Computed values

PbZr0.5Sn0.5O3/Ca0.5Pb0.5Zr0.5Hf0.5O3 on Ba0.5Ca0.5Zr0.75Ti0.25O3(001) by a dielectric-dependent hybrid+SOC -> hole barrier from the first layer into the second -0.453 eV, calculated first layer's gap 3.201 eV, calculated second layer's gap 4.482 eV
BaSr₅Te₆ (C2/m), 600 K by r2SCAN+rVV10 -> frequency below which heat is carried (50%) 49 cm-1, frequency below which heat is carried (90%) 84 cm-1
LiNiPdSb (P4/nmm) by r2SCAN -> logarithmic mean energy of the phonons that couple in r2SCAN 8.8 meV, London penetration depth without defects in r2SCAN 42 nm, coherence length without defects in r2SCAN 492 nm, spread of the superconducting gap over the Fermi surface in r2SCAN 76 %, product of λ and the phonons' mean square energy in r2SCAN 98 meV²
K₂NaTa₃O₉ (P3̄m1) by MACE-MPA-0 (machine-learned potential) -> lowest optical phonon at the zone centre (negative if imaginary) -31.56 cm⁻¹
orthorhombic copper germanium selenide (Imm2), neutral vacant Ge site, Ge-rich conditions by r2SCAN -> unrelaxed formation energy 1.83 eV
Ca₂AgAuCu₂Si₄ (C222) by r2SCAN+D3(BJ) -> density of states within about 0.4 eV of the Fermi level 0.295 states/eV per atom, energy of mixing from CaAgCuSi2 and CaAuCuSi2 in the I-4m2 structure -0.110 meV/atom
monoclinic arsenic(III) selenide (P2₁/c) by DSH (remark: doubtful: the k-points may have missed a band edge, or a crossing of bands) -> calculated band gap 2.14 eV [experiment: band gap 1.85 eV]
UCoP2 (P4/nmm), +2% uniaxial strain along [001] by LDA -> density of states within about 0.2 eV of the Fermi level 1.730 states/eV per atom, spin polarisation near the Fermi level 40.89 %, largest spin moment on one atom 0.828 μB
YPt₂AlSi (P4/nmm) by r2SCAN -> field gradient Vzz (Y) 4.27 ×10²¹ V/m², field gradient's asymmetry (Y) 0.00, field gradient Vzz (Al) -0.27 ×10²¹ V/m², field gradient's asymmetry (Al) 0.00, quadrupole coupling size (Al) 0.970 MHz, highest NQR line (Al) 0.291 MHz
X2-Lu2SiO5 (C2/c) by HSE06 -> lattice thermal conductivity in its best direction at 300 K by the Boltzmann equation in HSE06 3.78 W/(m K)
MnAu9Pt2 (P4/mmm) by OFR2 -> net moment 0.38 μB per atom
MnCr₂SbO₈ (Cmmm) by r2SCAN+U -> unscreened plasma energy of free electrons 1.04 eV, least unscreened plasma energy over polarisations 0.63 eV, lowest plasmon 0.75 eV, width of clear window above plasmon 0.00 eV, sunlight absorbed by an opaque piece 80 %, daylight through a 10 nm film 83 %
La₆Ag₂Zn (P3̄m1) by r2SCAN -> field gradient Vzz (Ag) 1.92 ×10²¹ V/m², field gradient's asymmetry (Ag) 0.00, field gradient Vzz (Zn) 1.73 ×10²¹ V/m², field gradient's asymmetry (Zn) 0.00, quadrupole coupling size (Zn) 5.09 MHz, highest NQR line (Zn) 1.53 MHz
(021)-oriented Ga₇BN₈ surface (Cm), Ga₃BN₄-terminated, with Ga₄N₃ beneath, from the bulk band edges by HSE06 -> surface ionization energy 6.57 eV
CoIn₂ (Fddd) by vdW-DF-cx -> density of states within about 0.4 eV of the Fermi level 0.935 states/eV per atom
W₃GeSi₅ (Fmm2), neutral vacant W site (next to 1 Ge and 9 Si), 27-atom host supercell by HSE06 -> density of states within about 0.4 eV of the Fermi level 0.109 states/eV per atom
Zr₃Te₄S₂ (P3m1) by r2SCAN+rVV10 -> elastic constant (C11) 92.0 GPa, elastic constant (C12) 20.2 GPa, elastic constant (C13) 10.3 GPa, elastic constant (C33) 36.2 GPa, elastic constant (C44) 11.9 GPa, elastic constant (C14) 3.8 GPa
Zr10Co9CuSn2Bi8 (P-4), temperature: 300 by derived from AMSET without the carriers' screening of phonons (r2SCAN's bands fitted to HSE06's, with spin-orbit coupling), and from the phonons' Boltzmann equation (r2SCAN) -> peak figure of merit with electrons at 900 K for the lattice scaled from 300 K 0.6
MgAg₂Ga₈ (C2/m) by r2SCAN -> volume 19.5 Å³ per atom
Sr₂NiZn₂P₃ (P6₃/mmc) by r2SCAN -> electrons per atom (filled shells, Ni 3d) 9.0, band centre from the Fermi level (filled shells, Ni 3d) -1.39 eV, electrons per atom (filled shells, Zn 3d) 10, band centre from the Fermi level (filled shells, Zn 3d) -7.17 eV, electrons per atom (filled shells, P 3p) 4.7, band centre from the Fermi level (filled shells, P 3p) -2.72 eV
Rb₅Au₂I (I4/mcm) by r2SCAN -> energy of formation -0.55 eV per atom
Y₃SnSe₂ (Immm) by r2SCAN+rVV10 -> plasma frequency 3.80 eV, rms Fermi velocity 7.10 ×10⁵ m/s, resistivity times mean free path 24.5 ×10⁻¹⁶ Ω m², lowest plasma frequency 3.62 eV, highest plasma frequency 4.09 eV, resistivity times mean free path along best axis 22.4 ×10⁻¹⁶ Ω m²
B1 TbTe(100) grown on tetragonal InGaP₂(100) [zincblende (110)] by r2SCAN+rVV10 (remark: this method failed a lab check: work of separation) -> work of separation 1.05 J/m²
Nb₇WCo₁₆ (P4̄3m) by SevenNet-l3i5 (machine-learned potential) -> elastic Debye temperature 371.7 K
C₅H₃BrO₂ (Pna2₁) by r2SCAN+rVV10 -> electron mass (along c) 2.1 m_e, electron mass (along b) 4.2 m_e, electron mass (along a) 9.4 m_e
Ba2AuCu (Fm-3m) by SevenNet-l3i5 (machine-learned potential) -> lowest optical phonon at the zone centre (negative if imaginary) 41.93 cm⁻¹
Li₂HgBr₄ (I4̄2m) by r2SCAN+D4 -> lowest optical phonon at the zone centre (negative if imaginary) 44.32 cm⁻¹, mean electronic relative permittivity 3.369, long-wavelength refractive index (mean over directions) 1.835, birefringence (extraordinary less ordinary index) 0.008
Pt₂AgZn₃ (P4/mmm) by r2SCAN -> field gradient Vzz (Ag) 4.23 ×10²¹ V/m², field gradient's asymmetry (Ag) 0.00
AgCdAlTe₃ (Cm) by r2SCAN+rVV10 -> elastic constant (C11) 75.4 GPa, elastic constant (C12) 30.7 GPa, elastic constant (C13) 36.3 GPa, elastic constant (C22) 69.1 GPa, elastic constant (C23) 37.1 GPa, elastic constant (C33) 67.2 GPa
Nb₁₄RhPt (Cmmm) by r2SCAN -> colour CIELAB (L*) 84, colour CIELAB (a*) -1, colour CIELAB (b*) 7, colour CIELAB (C*) 7
Cs2LiFe(CN)6 (Fm-3m) by r2SCAN (remark: has imaginary modes; without LO-TO splitting) -> top optical phonon 2196 cm⁻¹
Cu₂ZnGeSe₂S₂ (Pmn2₁), Ho substitutional on Cu, Δμ at the growth limit of lowest defect ΔH_f by r2SCAN with HSE06 band edges -> formation energy with Fermi level at valence band top (charge +2) 1.31 eV